| compound | symmetry | theory | wavelength (dip in reflectance) [nm] | reflectance (dip in reflectance) [%] |
|---|---|---|---|---|
| TaYN2 | P6_3/mmc | r2SCAN meta-GGA | 570 | 47 |
| SnRhHf | F-43m | r2SCAN meta-GGA | 460 | 46 |
| ZnYF6 | Fm-3m | r2SCAN meta-GGA | 600 | 0.0 |
| Cu6Zr2Y | P6/mmm | r2SCAN meta-GGA | 740 | 69 |
| RhCoBiO6 | P312 | r2SCAN+U | 560 | 16 |
| Zn6Ag5Mg | Immm | r2SCAN meta-GGA | 490 | 70 |
| NiAg2O2 | C2/m | r2SCAN meta-GGA | 460 | 31 |
| Cu3Mg2Y | P6_3/mmc | r2SCAN meta-GGA | 480 | 47 |
| Cu3GeS4 | I-42m | r2SCAN meta-GGA | 460 | 18 |
| InNb2B | P6_3/mmc | r2SCAN meta-GGA | 520 | 44 |
| CuSc6Sb2 | P-62m | r2SCAN meta-GGA | 490 | 35 |
| Al2ZnLa4 | R-3m | r2SCAN meta-GGA | 530 | 53 |
| Ru7Y4Ge6 | Im-3m | r2SCAN meta-GGA | 480 | 46 |
| YNbRu2 | P4/mmm | r2SCAN meta-GGA | 420 | 50 |